First-principles data

r2SCAN meta-GGA gives monoclinic AlCu5 (C2/m) a C46 of 0.4 GPa.